Simulation summary

RhAgCs2Cl6 [No. 123]
functional: r2SCAN+rVV10
formation energy per atom: -1.47 eV atom⁻¹